First-principles data

When Sm$_{7}$Ag$_{33}$In$_{8}$ [F-43m, No. 216] is calculated with r2SCAN, the unit cell volume is 3882 Å³ and the number of atoms in the cell is 192.
We ran PET-MAD-S 1.6+D3(BJ) (machine-learned potential) on orthorhombic ferrous disulfide and found that its unit cell volume (6 atoms) is 79.59 Å³.